When CaSO4·2H2O (C2/c) is measured, the density is 2.3 g/cm³ (alabaster, massive). With r2SCAN+rVV10, we obtain for CaSO4·2H2O gypsum a crystal density of 2.39 g cm⁻³. Calculations on ScSiSe3 (Cmc21, no. 36) with r2SCAN+rVV10 yield a crystal density of 4.433 g cm⁻³, a nearest-neighbor distance averaged over all atoms of 2.498 angstrom, a cell parameter a of 3.707 angstrom, a lattice parameter b of 18.66 angstrom, a c lattice constant of 6.713 angstrom and a mean bond length between the Si site and its 3 nearest neighbours of 2.415 angstrom.